Simulation summary

monoclinic Ag₆TeSe₂ in C2/c
functional: r2SCAN
density of states at the Fermi level with spin-orbit coupling: 0.013 per eV per atom

rhombohedral UAm₆O₁₂ in R3̄
functional: r2SCAN
density of states at the Fermi level with spin-orbit coupling: 0.57 per eV per atom

BaLaIr in R-3m
functional: r2SCAN+rVV10
density of states at the Fermi level with spin-orbit coupling: 0.51 per eV per atom

tetragonal Y₂TaIr₄Ge₃ in P4̄m2
functional: r2SCAN
density of states at the Fermi level with spin-orbit coupling: 0.54 per eV per atom

monoclinic SrPb₂IrO₆ in P2₁/c
functional: r2SCAN
density of states at the Fermi level with spin-orbit coupling: 0.15 per eV per atom

monoclinic Ti₅Te₆Se₂ in C2/m
functional: r2SCAN+rVV10
density of states at the Fermi level with spin-orbit coupling: 0.37 per eV per atom

orthorhombic La₄ZnTe₃ in Cmmm
functional: r2SCAN+rVV10
density of states at the Fermi level with spin-orbit coupling: 0.49 per eV per atom

BaRhSn in P21/c
functional: r2SCAN
density of states at the Fermi level with spin-orbit coupling: 0.51 per eV per atom

orthorhombic Sc₂Pt₆Al₁₅ in Cmcm
functional: r2SCAN
density of states at the Fermi level with spin-orbit coupling: 0.31 per eV per atom
SOC-corrected cohesive energy: 4.99 eV per atom

hexagonal Hf₃PtAu₂Zn₃ in P6̄2m
functional: r2SCAN
density of states at the Fermi level with spin-orbit coupling: 0.58 per eV per atom

TaFe2 in P63/mmc
functional: r2SCAN
density of states at the Fermi level with spin-orbit coupling: 0.86 per eV per atom
SOC-corrected cohesive energy: 5.66 eV per atom

monoclinic Sr₂Cu₂Sn in C2/c
functional: r2SCAN
density of states at the Fermi level with spin-orbit coupling: 0.18 per eV per atom

orthorhombic HfNiRhAu in Pmmm
functional: r2SCAN
density of states at the Fermi level with spin-orbit coupling: 0.12 per eV per atom

orthorhombic Cs₆AuH₄ in Cmcm
functional: r2SCAN+rVV10
density of states at the Fermi level with spin-orbit coupling: 0.40 per eV per atom

La2Ir3AuAs4 in P-4m2
functional: r2SCAN
density of states at the Fermi level with spin-orbit coupling: 0.46 per eV per atom

orthorhombic HgNp₂Cl₇ in Cmmm
functional: r2SCAN+rVV10
density of states at the Fermi level with spin-orbit coupling: 0.96 per eV per atom

monoclinic TiW in P2₁/m
functional: r2SCAN
density of states at the Fermi level with spin-orbit coupling: 1.31 per eV per atom
SOC-corrected cohesive energy: 6.09 eV per atom

Cu3ReBr2F6 in C2/m
functional: r2SCAN
density of states at the Fermi level with spin-orbit coupling: 0.35 per eV per atom

orthorhombic Pd₂PtCu₄ in Immm
functional: r2SCAN
density of states at the Fermi level with spin-orbit coupling: 0.39 per eV per atom

orthorhombic Hf₅TaRu₆ in Immm
functional: r2SCAN
density of states at the Fermi level with spin-orbit coupling: 0.34 per eV per atom
SOC-corrected cohesive energy: 6.98 eV per atom

VWMoRu in F-43m
functional: r2SCAN
density of states at the Fermi level with spin-orbit coupling: 0.83 per eV per atom

orthorhombic HoNiSn₂ in Pnma
functional: r2SCAN
density of states at the Fermi level with spin-orbit coupling: 0.32 per eV per atom

orthorhombic BaSrAuGeSi₂ in Fmmm
functional: r2SCAN
density of states at the Fermi level with spin-orbit coupling: 0.18 per eV per atom

orthorhombic Sr₆SbSe₄ in Cmcm
functional: r2SCAN+rVV10
density of states at the Fermi level with spin-orbit coupling: 0.02 per eV per atom

tetragonal Sc₂TaRu₃ in P4/mmm
functional: r2SCAN
density of states at the Fermi level with spin-orbit coupling: 0.26 per eV per atom
SOC-corrected cohesive energy: 6.31 eV per atom

tetragonal Tb₂Pd₂Pb in P4/mbm
functional: r2SCAN
density of states at the Fermi level with spin-orbit coupling: 0.53 per eV per atom

monoclinic Ca₃InSn₃ in C2/m
functional: r2SCAN
density of states at the Fermi level with spin-orbit coupling: 0.40 per eV per atom

YBi2RuO8 in Cmmm
functional: r2SCAN
density of states at the Fermi level with spin-orbit coupling: 0.12 per eV per atom

hexagonal Ba₄SrGa₅Sn in P6̄m2
functional: r2SCAN
density of states at the Fermi level with spin-orbit coupling: 0.30 per eV per atom

monoclinic CuV₂Te₄ in Pm
functional: r2SCAN
density of states at the Fermi level with spin-orbit coupling: 0.43 per eV per atom

rhombohedral Ba₂Au₆ZnGa in R3̄m
functional: r2SCAN
density of states at the Fermi level with spin-orbit coupling: 0.40 per eV per atom

tetragonal Y₂Pt₄InGa₃ in P4̄m2
functional: r2SCAN
density of states at the Fermi level with spin-orbit coupling: 0.47 per eV per atom